Simulation summary

Mo3Ti4 (No. 8)
functional: PET-MAD-S 1.6 (machine-learned potential)
formation enthalpy: -0.12 eV atom⁻¹

AlZr2C (No. 166), neutral aluminum vacancy, 28-atom simulation cell, with respect to the elemental phases
functional: GGA-PBEsol
energy of formation: 2.05 eV

Cu2LuO4 (No. 15), 600 K
functional: r²SCAN
κ_L: 6.5 W/mK
lattice thermal conductivity κ_pure of isotopically pure material: 6.5 W/mK
lattice thermal conductivity κ_L for 100 nm grains: 4.4 W/mK
lattice heat diffusivity: 1.8 mm²/s
ρc_v: 3.67 MJ/(m³ K)
anharmonic phonon linewidth as a percentage of phonon frequency (weighted by heat capacity): 2.2

Sr2InNbO6 (P21/c), (10-1) surface, ending in O over O and O
functional: r²SCAN
filled surface-state level above E_v: 0.77 eV
depth of empty surface states below the conduction band minimum: 0.40 eV
mean in-plane tensile surface stress: 1.2 N/m

YLaNa2Te4 (No. 10)
functional: r²SCAN+rVV10
electron effective mass m_n* (density of states): 0.89 m0
conduction band effective density of states N_c at 300 K: 2.1e+19 per cm³
energy of the next conduction band above the lowest one: 0.04 eV
m_h*: 0.84 m0
effective hole mass for density of states calculations: 1.3 m0
effective density of states for holes at T = 300 K: 3.8e+19 per cm³

wurtzite BeO (P63mc), B on Be's site next to a vacancy of O
functional: PBE0
remark: B_Be–v_O(-3) can rearrange into a lower defect; B_Be–v_O(-5) can rearrange into a lower defect; B_Be–v_O(-5) is lower with its parts further apart; some electrons of B_Be–v_O(-5) may be the host's own; B_Be–v_O(-5) may not be converged; B_Be–v_O can rearrange into a lower defect
(3-/5-) charge transition level above the VBM: 9.66 eV

Ac2Ni2In (Cmmm)
functional: r²SCAN
absorptive part of the interband relative permittivity at 0.5 eV: 67
absorptive part of the interband relative permittivity at 0.75 eV: 53
absorptive part of the interband relative permittivity at 1 eV: 33
absorptive part of the interband relative permittivity at 1.25 eV: 27
absorptive part of the interband relative permittivity at 1.5 eV: 26
absorptive part of the interband relative permittivity at 2 eV: 20

Pt3La2GeSi4 (No. 115)
functional: r²SCAN
minimum Pt–Si interatomic distance: 2.43 angstrom
minimum Ge–Si interatomic distance: 2.54 angstrom
minimum La–Si interatomic distance: 3.25 angstrom

Cd2CuV (No. 123), in the unit cell of VCuGa2
functional: GGA-PBEsol
remark: doubtful: a control may not isolate what it is meant to, or may not be quite as described
modulus of rigidity (Hill average): 76.79 GPa
isotropic Young's modulus in the Voigt–Reuss–Hill (VRH) scheme: 211.3 GPa
elastic constant C11: 343.0 GPa
elastic constant C12: 239.1 GPa
elastic constant C13: 272.5 GPa
elastic constant C33: 303.5 GPa

IrGd2O6 (No. 19)
functional: r²SCAN
O rms displacement from equilibrium along a, ⟨u_a²⟩^(1/2), at 298 K: 0.088 angstrom
root mean square displacement (RMSD) of O along the crystallographic b axis at 298 K: 0.089 angstrom
rms displacement of O along c at 298 K: 0.084 angstrom

CoCd2Na3O6 (No. 12)
functional: r²SCAN+U
electron effective mass m_n* (density of states): 10 m0
conduction band effective density of states N_c at 300 K: 8.3e+20 per cm³
gap to the next-higher conduction band in the same spin channel: 1.51 eV
m_h*: 4.2 m0
effective hole mass for density of states calculations: 6.7 m0
effective density of states for holes at T = 300 K: 4.3e+20 per cm³

RhSrAs (No. 198)
functional: r²SCAN
formation enthalpy: -1.00 eV atom⁻¹